Calculated properties

At the r2SCAN with HSE06 band edges level, cubic Y2O3 (space group Ia-3) (remark: only lower bounds) shows a p type limit above valence band of 0.64 eV and a n type limit below conduction band of 0.02 eV.

According to r2SCAN with HSE06 band edges, ZnAl10O16 (space group #160) has a p type limit above valence band of 2.49 eV.

According to r2SCAN+rVV10 with HSE06 band edges, monoclinic GaTe has a p type limit above valence band of -0.96 eV and a n type limit below conduction band of 0.05 eV.

According to r2SCAN with HSE06 band edges, alpha-BaZn2As2 (space group #62) has a p type limit above valence band of -0.92 eV and a n type limit below conduction band of -0.02 eV.

According to r2SCAN with HSE06 band edges, Lu6WO12 (space group R-3) (remark: only lower bounds) has a p type limit above valence band of 1.29 eV and a n type limit below conduction band of 0.58 eV.

At the r2SCAN with HSE06 band edges level, AgCuAl2S4 (space group #121) (remark: only lower bounds) shows a p type limit above valence band of -0.23 eV and a n type limit below conduction band of 1.28 eV.

At the r2SCAN with HSE06 band edges level, Sr3Ta6Si4O26 (space group #189) shows a p type limit above valence band of 1.94 eV.

At the r2SCAN+rVV10 with HSE06 band edges level, Cd4TeSeS2 (space group #121) shows a p type limit above valence band of -0.06 eV and a n type limit below conduction band of -0.75 eV.

According to r2SCAN with HSE06 band edges, AgSnO(PO4) (space group #15) (remark: only lower bounds) has a p type limit above valence band of -0.06 eV and a n type limit below conduction band of 1.32 eV.

According to r2SCAN with HSE06 band edges, ZnBe2S3 (space group #43) has a p type limit above valence band of -0.28 eV and a n type limit below conduction band of 0.67 eV.

According to r2SCAN with HSE06 band edges, CaZrV2O8 (space group I-4m2) has a p type limit above valence band of 2.57 eV and a n type limit below conduction band of 0.42 eV.

According to r2SCAN with HSE06 band edges, LiN3 (space group #12) (remark: only lower bounds) has a p type limit above valence band of 2.80 eV and a n type limit below conduction band of 0.82 eV.

According to r2SCAN with HSE06 band edges, CaCu2O4 (space group I41/a) has a p type limit above valence band of 0.58 eV and a n type limit below conduction band of -1.55 eV.